Simulation summary

compound & symmetry & case & functional & remark & result \\
\hline
orthorhombic K$_2$U$_7$O$_{22}$ & Pbam, no. 55 & - & r²SCAN & - & hole mass (along a) 3.4 m_e; hole mass (along b) 7.7 m_e \\
monoclinic La$_4$Pd$_{10}$In$_{21}$ & C2/m, no. 12 & - & r²SCAN & - & states at the Fermi level per eV per atom of its element (La 5d) 0.53; states at the Fermi level per eV per atom of its element (La 4f) 0.076; states at the Fermi level per eV per atom of its element (Pd 4d) 0.16; states at the Fermi level per eV per atom of its element (In 5s) 0.052; states at the Fermi level per eV per atom of its element (In 5p) 0.25 \\
hexagonal Pd$_2$Pt$_6$Cu & P$\bar{6}$m2, no. 187 & - & r²SCAN & - & states at the Fermi level per eV per atom of its element (Pd 4d) 1.49; states at the Fermi level per eV per atom of its element (Pt 5d) 1.01; states at the Fermi level per eV per atom of its element (Cu 3d) 0.26 \\
monoclinic PdNb$_2$O$_6$ & C2/c, no. 15 & - & r²SCAN & - & bulk modulus 126 GPa \\
NiFe(BO3)2 & R-3 & - & r²SCAN+U & - & elastic constant (C15) 14.0 GPa \\
NaCeP2O7 & Pnma & - & r²SCAN+U and HSE06 & has imaginary modes & electronic permittivity 2.72; refractive index 1.65; birefringence 0.035; reflectance below the gap 0.060; electronic polarisability 12.6 Å³ per formula unit; highest polar longitudinal frequency 1231 cm-1 \\
AgCuCdSiSe4 & I-4 & - & r²SCAN & - & mean longitudinal polar phonon 23 meV \\
monoclinic C$_{19}$H$_{12}$CoN$_4$O$_4$ & Cc, no. 9 & - & r²SCAN+rVV10 & - & bulk modulus 20 GPa \\
Li2Sn(OH)6 & P21/c & holes & HSE06+SOC & The holes are so heavy that they may hop rather than move in bands, which the calculation assumes & highest power factor over relaxation time (300 K) 7.7 ×10¹⁰ W/(m K² s); highest power factor over relaxation time (600 K) 10 ×10¹⁰ W/(m K² s); highest power factor over relaxation time (900 K) 11 ×10¹⁰ W/(m K² s) \\
orthorhombic-I hafnia & Pbca, no. 61 & - & r²SCAN & - & rms displacement along one axis (O, 0 K) 5.1 pm; rms displacement along one axis (O, 300 K) 6.6 pm; rms displacement along one axis (Hf, 0 K) 2.6 pm; rms displacement along one axis (Hf, 300 K) 5.0 pm \\
triclinic KFeRhSe$_3$ & P$\bar{1}$, no. 2 & - & r²SCAN & - & energy above hull 17 meV/atom; cohesive energy 3.84 eV/atom; density 5.15 g/cm³ \\
La2Sn2O7 & Fd-3m & La 3d5/2 core level & HSE06 & - & binding energy from the valence band top 826.98 eV \\